First-principles data

tetragonal WRu$_3$Si$_2$ in P4/mmm
functional: PET-OMat-S (machine-learned potential)
unit cell volume (6 atoms): 80.19 Å³

CuSn2Bi3 in Imm2
functional: r2SCAN+rVV10
unit cell volume: 410.9 Å³
number of formula units Z: 2

monoclinic AgAuICl in Cm
functional: SevenNet-0 (machine-learned potential)
unit cell volume (Z = 2): 293.3 Å³
volume per atom: 36.66 Å³

4Ha-TaSe$_2$
functional: HSE06+D3(BJ)
unit cell volume: 244.3 Å³
number of formula units Z: 4